First-principles data

1. TiV2O7 in Pa-3: r2SCAN elastic constant (C11) 135 GPa, elastic constant (C12) 34.1 GPa, elastic constant (C44) 32.2 GPa